## PtRuCrMo (space group No. 47)
r2SCAN + SOC results
Mo orbital moment for magnetization along the c axis: -0.019 μB
Ru orbital moment for magnetization along the c axis: 0.001 μB

## Zr2CrPd (space group P4/mmm)
r2SCAN + SOC results
Cr orbital moment for magnetization along the c axis: -0.030 μB
Pd orbital moment for magnetization along the c axis: 0.003 μB
orbital moment per Cr atom (M ∥ a): -0.024 μB
orbital moment per Pd atom (M ∥ a): -0.001 μB

## dirubidium hexafluoromanganate (Rb2MnF6) (space group No. 225)
r2SCAN + SOC results
orbital moment per Mn atom (M ∥ a): -0.017 μB

## delafossite AgCrO2 (space group R-3m)
r2SCAN + SOC results
Cr orbital moment for magnetization along the c axis: -0.024 μB
orbital moment per Cr atom (M ∥ a): -0.025 μB

## CoMn2Mo (space group No. 225)
r2SCAN + SOC results
orbital moment per Mo atom (M ∥ a): -0.007 μB
orbital moment per Mn atom (M ∥ a): 0.009 μB
orbital moment per Co atom (M ∥ a): 0.050 μB

## IrFeCa (space group No. 74)
r2SCAN + SOC results
orbital moment per Fe atom (M ∥ a): 0.079 μB

## CoMoTi2 (space group No. 123)
r2SCAN + SOC results
Ti orbital moment for magnetization along the c axis: -0.007 μB
Co orbital moment for magnetization along the c axis: 0.047 μB
orbital moment per Co atom (M ∥ a): 0.045 μB

## CoZr2Si (space group No. 38)
r2SCAN + SOC results
Co orbital moment for magnetization along the b axis: 0.062 μB
Co orbital moment for magnetization along the c axis: 0.064 μB